Calculations on TiFe4Al8 [No. 139] with r²SCAN yield a Ti-site Vzz of -0.02 ×10²¹ V/m², a Fe-site Vzz of -3.15 ×10²¹ V/m² and a Fe-site field-gradient asymmetry parameter of 0.52. With r²SCAN, we obtain for Ca2Rh2Ge [No. 15] a Ca-site Vzz of 3.78 ×10²¹ V/m², a Ca-site field-gradient asymmetry parameter of 0.89, a Ca quadrupolar coupling constant CQ (absolute value) of 3.72 MHz, a highest-frequency Ca NQR line of 0.730 MHz, a Rh-site Vzz of -10.1 ×10²¹ V/m² and a Rh-site field-gradient asymmetry parameter of 0.24. Calculations on SrPdP2O7 [Imma] with r²SCAN yield a Sr-site Vzz of -6.59 ×10²¹ V/m², a Sr-site field-gradient asymmetry parameter of 0.38, a Sr quadrupolar coupling constant CQ (absolute value) of 48.6 MHz, a highest-frequency Sr NQR line of 8.00 MHz, a P-site Vzz of 5.01 ×10²¹ V/m² and a P-site field-gradient asymmetry parameter of 0.71. With r²SCAN, we obtain for Zr2Ir2Al [No. 71] a Zr-site Vzz of -3.53 ×10²¹ V/m², a Zr-site field-gradient asymmetry parameter of 0.60, a Zr quadrupolar coupling constant CQ (absolute value) of 15.0 MHz, a highest-frequency Zr NQR line of 4.24 MHz, an Al-site Vzz of 4.95 ×10²¹ V/m² and an Al-site field-gradient asymmetry parameter of 0.66. Calculations on C16H10ClNO2 [No. 2] with r2SCAN+rVV10 yield a N-site Vzz of -6.24 ×10²¹ V/m², a N-site field-gradient asymmetry parameter of 0.37, a N quadrupolar coupling constant CQ (absolute value) of 3.08 MHz, a highest-frequency N NQR line of 2.60 MHz, a Cl-site Vzz of 34.4 ×10²¹ V/m² and a Cl-site field-gradient asymmetry parameter of 0.14. Calculations on Cs2RbVF6 [No. 166] with r2SCAN+U yield a Cs-site Vzz of 0.73 ×10²¹ V/m², a Cs-site field-gradient asymmetry parameter of 0.01, a Cs quadrupolar coupling constant CQ (absolute value) of 0.061 MHz, a highest-frequency Cs NQR line of 0.013 MHz, a Rb-site Vzz of -0.29 ×10²¹ V/m² and a Rb-site field-gradient asymmetry parameter of 0.01. With r²SCAN, we obtain for UNi2P2 [No. 139] a Ni-site Vzz of 1.74 ×10²¹ V/m², a Ni-site field-gradient asymmetry parameter of 0.18, a Ni quadrupolar coupling constant CQ (absolute value) of 6.83 MHz, a highest-frequency Ni NQR line of 3.43 MHz, a P-site Vzz of 6.62 ×10²¹ V/m² and a P-site field-gradient asymmetry parameter of 0.08. Calculations on LiCuMgS2 [No. 49] with r²SCAN yield a S-site Vzz of -1.93 ×10²¹ V/m², a S-site field-gradient asymmetry parameter of 0.72, a S quadrupolar coupling constant CQ (absolute value) of 3.24 MHz and a highest-frequency S NQR line of 1.75 MHz. With r2SCAN+rVV10, we obtain for CsRbSiTeSeS [No. 12] a Se-site Vzz of 29.7 ×10²¹ V/m², a Se-site field-gradient asymmetry parameter of 0.15, a S-site Vzz of -12.6 ×10²¹ V/m², a S-site field-gradient asymmetry parameter of 0.54, a S quadrupolar coupling constant CQ (absolute value) of 21.2 MHz and a highest-frequency S NQR line of 11.1 MHz. With r2SCAN+U, we obtain for Sr3LaFe2O8 [No. 38] a La-site Vzz of -14.0 ×10²¹ V/m², a La-site field-gradient asymmetry parameter of 0.07, a La quadrupolar coupling constant CQ (absolute value) of 70.0 MHz and a highest-frequency La NQR line of 15.0 MHz. Calculations on NaTl2BiF6 [No. 14] with r²SCAN yield a Na-site Vzz of 0.189 ×10²¹ V/m², a Na-site field-gradient asymmetry parameter of 0.40, a Na quadrupolar coupling constant CQ (absolute value) of 0.476 MHz, a highest-frequency Na NQR line of 0.244 MHz, a Tl-site Vzz of -3.14 ×10²¹ V/m² and a Tl-site field-gradient asymmetry parameter of 0.35. Calculations on SrMgPd2Ga4 [No. 166] with r²SCAN yield a Sr-site Vzz of 0.92 ×10²¹ V/m², a Sr-site field-gradient asymmetry parameter of 0.00, a Sr quadrupolar coupling constant CQ (absolute value) of 6.77 MHz, a highest-frequency Sr NQR line of 1.13 MHz, a Mg-site Vzz of -0.39 ×10²¹ V/m² and a Mg-site field-gradient asymmetry parameter of 0.00. With r²SCAN, we obtain for Sc3PdC4 [No. 71] a Pd-site Vzz of -1.32 ×10²¹ V/m², a Pd-site field-gradient asymmetry parameter of 0.95, a Pd quadrupolar coupling constant CQ (absolute value) of 21.1 MHz, a highest-frequency Pd NQR line of 5.63 MHz, a C-site Vzz of -1.42 ×10²¹ V/m² and a C-site field-gradient asymmetry parameter of 0.12. Calculations on Y4NiSn8 [No. 25] with r²SCAN yield a Ni-site Vzz of -1.19 ×10²¹ V/m², a Ni-site field-gradient asymmetry parameter of 0.57, a Ni quadrupolar coupling constant CQ (absolute value) of 4.65 MHz and a highest-frequency Ni NQR line of 2.45 MHz. Calculations on C7H12ClCuN5O6 [No. 2] with r2SCAN+rVV10 yield a Cu-site Vzz of -12.0 ×10²¹ V/m², a Cu-site field-gradient asymmetry parameter of 0.53, a Cu quadrupolar coupling constant CQ (absolute value) of 64.1 MHz, a highest-frequency Cu NQR line of 33.5 MHz, a Cl-site Vzz of 10.1 ×10²¹ V/m² and a Cl-site field-gradient asymmetry parameter of 0.17. With r²SCAN, we obtain for LaHfAuAs3 [P21/m] a La-site Vzz of 7.78 ×10²¹ V/m², a La-site field-gradient asymmetry parameter of 0.74, a La quadrupolar coupling constant CQ (absolute value) of 38.8 MHz, a highest-frequency La NQR line of 7.83 MHz and a Hf-site Vzz of -8.01 ×10²¹ V/m².